DFT results

When SnC [P6_3mc] is calculated with MACE-MPA-0 (machine-learned potential), the atomic volume is 16.2 A^3/atom.
We ran r²SCAN+rVV10 on Ca2ZrI6 [P2/m] and found that its magnetic moment per atom is 0.00 Bohr magnetons per atom.
We ran WC on Au substituting for Rh in RhPt2 [P-3m1] (under +1.5% of biaxial strain in the (0001) plane ({111} on the underlying cubic axes), 1 in 9) (remark: doubtful: the average over energy may be far from the value at the Fermi level itself, and can even change the other way) and found that its DOS near EF (about ±0.4 eV) is 1.656 states/eV per atom.
When Ba2PaN2 [P-3m1] is calculated with vdW-DF-cx, the formation energy from the elements is -1.12 eV atom⁻¹.
We ran r²SCAN+U on BaLa3Cr3TiO12 [Pmmm] and found that its current spin polarization P (maximized over direction) is 0.0 %, its largest altermagnetic splitting between spin-up and spin-down bands is 0.00 eV and its mean altermagnetic band splitting is 0.000 eV.
We ran perturbation theory (r²SCAN) on LiIrS2 [P-3m1] (temperature: 300, bands: hse06, carriers: holes, doping: 19) and found that its ε∞ used in AMSET is 10.0.
When a (001)-oriented CdAs surface [Pbca] (4.1 Å film) is calculated with DFT-LDA, the E_vac − E_VBM is 4.74 eV.
When Mg(OH)2 [Pna2_1] is calculated with r²SCAN+rVV10, the formation energy from the elements is -1.86 eV atom⁻¹. Experimentally, Mg(OH)2 (P-3m1) has a formation enthalpy of -924.2 kJ/mol (298 K, crystalline).